Formula, Space group, System, Functional, Remark, Result
tetragonal Hf2OsH2, I4/mmm, -, r2SCAN, -, 5d-projected local density of states at the Fermi level per eV per hafnium atom 0.21; 5d-projected local density of states at the Fermi level per eV per osmium atom 0.083; 1s-projected local density of states at the Fermi level per eV per hydrogen atom 0.002
orthorhombic ordered CdTe0.75S0.25, Pmm2, "vanadium-for-Cd substitution, 1b site (0, 0.5, 0.06)", HSE06, -, donor level (+/0) above Ev 0.47 eV; donor level (+/0) below Ec 0.88 eV
RhIr2Pd, R-3m, -, r2SCAN, -, modulus of rigidity 153 GPa; elastic modulus 392 GPa; ν 0.28; calculated density 17.3 g cm⁻³; bulk modulus −V(∂P/∂V) 301 GPa; universal anisotropic index 0.34
hafnon (hafnium orthosilicate), -, -, r2SCAN, -, "root mean square atomic displacement (Hf, ∥ c, 298 K) 0.048 Å; rms thermal displacement of Hf atoms normal to the c axis at 298 K 0.051 Å; root mean square atomic displacement (Si, ∥ c, 298 K) 0.046 Å; rms thermal displacement of Si atoms normal to the c axis at 298 K 0.055 Å; root mean square atomic displacement (O, ∥ c, 298 K) 0.063 Å; rms thermal displacement of O atoms normal to the c axis at 298 K 0.075 Å"
cubic La4PtGa12, Im-3m, -, r2SCAN, -, unscreened Drude ħω_p 3.65 eV; lowest-energy plasmon 13.61 eV; −ε1/ε2 at 633 nm 0.27; fraction of incident sunlight absorbed by an opaque specimen 33 %; daylight transmission at 10 nm thickness 15 %; average interband dielectric loss factor ε″ over the 800–2500 nm band 52
monoclinic Hf3Co7Ni2, C2/m, "neutral missing Hf atom (20-fold site), 36-atom cell, μi = μi(pure element)", r2SCAN, -, formation energy E_f 5.07 eV
Cu(111)/PbSe(111) stack, -, -, r2SCAN+rVV10, -, minimum interfacial distance 2.71 Å
tetragonal Fr2PBr5, I4mm, -, HSE06, -, theoretical electronic band gap 3.14 eV
orthorhombic V12FeGe3(100) surface, Pmmm, -, r2SCAN, -, surface energy per unit area 2.35 J m⁻²
monoclinic ordered LiInTe0.5Se1.5, C2, -, r2SCAN+rVV10, -, average electron effective mass 0.26 mₑ
monoclinic Fr2ZrW3O12, C2, "N-for-O substitution, Wyckoff 4c, x = 0.13, y = 0.69, z = 0.69", HSE06, -, triple donor level (3+/2+) above Ev 1.69 eV; triple donor level (3+/2+) below Ec 2.70 eV
Ba2SbBr, C2/c, -, r2SCAN+rVV10, -, average QTAIM atomic volume of Ba 31.2 Å^3; average QTAIM atomic volume of Sb 59.3 Å^3; average QTAIM atomic volume of Br 44.9 Å^3
cubic Sr2P7I, P213, -, HSE06, -, high-frequency relative permittivity 6.31; optical index n 2.51; n_max − n_min 0.000; optical reflectivity at photon energies below Eg 0.185; electronic polarizability volume 37.6 Å³ per formula unit
cubic AuPbBi, F-43m, -, HSE06, without LO-TO splitting, highest Γ-point phonon frequency 82 cm⁻¹
Sc4Bi2AsTe, P2/m, -, r2SCAN+rVV10, -, per-atom electron population of the occupied As(4s) states 1.6; barycentre of the filled part of the As 4s band referenced to the Fermi energy -11.35 eV; per-atom electron population of the occupied As(4p) states 4.2; barycentre of the filled part of the As 4p band referenced to the Fermi energy -3.30 eV; per-atom electron population of the occupied Te(5s) states 1.7; barycentre of the filled part of the Te 5s band referenced to the Fermi energy -12.83 eV
WCu, P-1, -, r2SCAN, -, volume per atom 13.8 A^3/atom
tetragonal LiBBr4, P-42c, -, r2SCAN+rVV10, -, in-plane (ab) electron effective mass 1.9 mₑ; electron effective mass along the c axis 0.74 mₑ
ZrSc2Pt3Zn3, Amm2, -, r2SCAN+D3(BJ), -, enthalpy of formation -0.95 eV atom⁻¹
rhombohedral Fe3Sb(PO4)6, R3, -, r2SCAN+U, -, incompressibility 41 GPa
orthorhombic In4GeO4, Cmc21, -, r2SCAN, -, volume per atom 22.2 A^3/atom
monoclinic AgW3O9F, Cc, -, r2SCAN, -, dNN(W–O) 1.72 Å; dNN(W–F) 1.99 Å; dNN(Ag–O) 2.13 Å
tetragonal Ru4Ir5, I4/mmm, -, r2SCAN, -, electric field gradient Vzz at Ru -0.52 ×10²¹ V/m²; magnitude of the Ru quadrupole coupling constant 5.73 MHz; position of the highest-frequency peak in the ruthenium NQR spectrum 1.62 MHz
MgZn2O3, Imm2, Al on Zn's site, DD-RSH-CAM, -, donor level (+/0) above Ev 4.84 eV; donor level (+/0) below Ec 0.06 eV
orthorhombic Ga5P3Se3, Pmm2, "Mg-for-Ga substitution, 2g site at (0, 0.34, 0.01)", HSE06, further charges may be stable, donor level (+/0) above Ev 0.17 eV; donor level (+/0) below Ec 1.42 eV; acceptor level (0/-) above Ev 0.42 eV; acceptor level (0/-) below Ec 1.17 eV
rhombohedral Mo3Ru3Ga2, R3m, ε_biax = +2% in the (0001) plane, HSE06, -, theoretical electronic band gap 0.00 eV
tetragonal MgHfWO6, P42nm, -, r2SCAN, -, Mg RMS displacement per axis at 298 K 0.074 Å; Hf RMS displacement per axis at 298 K 0.069 Å; W RMS displacement per axis at 298 K 0.059 Å; O RMS displacement per axis at 298 K 0.075 Å
orthorhombic Ca2In, Pnma, -, r2SCAN, -, volume-normalized absorption cross section of a small nanosphere in water (400–700 nm) 30 μm²/μm³; volume-normalized absorption cross section of a small nanosphere in water (700–1350 nm) 6.0 μm²/μm³
tetragonal K3SrHf2W2O12, P-4m2, -, r2SCAN+rVV10, -, volume per atom 12.9 A^3/atom
orthorhombic Ba2SeS2, Cmc21, -, PBEsol, -, vt (polycrystal) 1.911 km s⁻¹; Debye temperature from elastic constants 207.3 K
cubic BaHfS3 (barium hafnium sulfide), Pm-3m, -, HSE06, -, theoretical Eg^dir 1.87 eV; theoretical energy gap including spin-orbit interaction 1.36 eV; theoretical minimum direct band gap with spin-orbit coupling 1.71 eV
Ti8MnSn2, Immm, -, r2SCAN, -, DOS(EF) 0.59 per eV per atom
HfPt2Ga2, Pmmn, -, r2SCAN, -, Re εr at 633 nm wavelength 4.1; imaginary permittivity ε″ at 633 nm 19